DFT results

We ran r2SCAN and r2SCAN+rVV10 on YInS2 (R3m) (remark: signs depend on the cell's orientation) and found that its ions' part of the Pockels coefficient (r33) is 13.3 pm/V, its ions' part of the Pockels coefficient (r22) is -7.86 pm/V, its ions' part of the Pockels coefficient (r13) is 4.17 pm/V and its ions' part of the Pockels coefficient (r51) is -1.27 pm/V. We ran r2SCAN meta-GGA on BiGe3La2Pt4 (No. 115) and found that its states at Fermi level with spin-orbit coupling is 0.57 per eV per atom. When BaO13Si3Y4 (No. 173) is calculated with r2SCAN meta-GGA, the energy above hull is 23 meV/atom, the cohesive energy is 6.84 eV/atom and the density is 4.85 g/cm³. When Au2V (No. 63) (uniaxially strained by -3% along [100]) is calculated with HSE06 hybrid DFT (remark: doubtful), the magnetic moment is 0.0 μB per atom. We ran r2SCAN meta-GGA on Li2HfZrO2N2 (P4/mmm) and found that its electron density of states mass is 0.27 m_e, its effective density of conduction states at 300 K is 3.6e+18 per cm³, its distance to the next conduction band is 1.88 eV, its hole mass is 0.33 m_e, its hole density of states mass is 0.93 m_e and its effective density of valence states at 300 K is 2.2e+19 per cm³. We ran PET-OMAD-S (machine-learned potential) on ordered SrZn1.5Cd0.5GeSi (No. 5) (remark: doubtful: the cell and its end members may not have kept one structure) and found that its energy of mixing from SrZn2GeSi and SrCd2GeSi in the I4mm structure is 10.96 meV/atom. When Fe10Nb3Sn5Ti2 (No. 44) is calculated with r2SCAN meta-GGA, the magnetic moment is 0.0 μB per atom. We ran r2SCAN meta-GGA on InPtSc (No. 62) and found that its electrons per atom (filled shells, Sc 3d) is 1.7, its band centre from the Fermi level (filled shells, Sc 3d) is -2.33 eV, its electrons per atom (filled shells, Pt 5d) is 9.0, its band centre from the Fermi level (filled shells, Pt 5d) is -3.72 eV, its electrons per atom (filled shells, In 5s) is 1.2 and its band centre from the Fermi level (filled shells, In 5s) is -6.31 eV. We ran r2SCAN+U on CsF6Fe3O6Se2 (No. 164) and found that its Curie temperature is 120 K, its mean field temperature is 355 K, its Curie Weiss temperature is -440 K and its magnon bandwidth is 57 meV. We ran DFT (PBEsol) on Be4CuSi (No. 216) and found that its formation energy is 0.1 eV per atom. We ran HSE06+SOC on hole transport in silver lanthanum molybdate (LaAgMo2O8) (No. 82) (remark: The holes are so heavy that they may hop rather than move in bands, which the calculation assumes) and found that its Seebeck coefficient at 600 K (doping 1e+18 per cm³) is 812 μV/K, its Seebeck coefficient at 600 K (doping 1e+19 per cm³) is 614 μV/K, its Seebeck coefficient at 600 K (doping 1e+20 per cm³) is 416 μV/K and its Seebeck coefficient at 600 K (doping 1e+21 per cm³) is 222 μV/K. We ran r2SCAN meta-GGA on indium niobate (InNbO4) (No. 30) (300 K) and found that its lattice thermal conductivity (a) is 10 W/(m K), its lattice thermal conductivity (b) is 9.2 W/(m K) and its lattice thermal conductivity (c) is 6.6 W/(m K).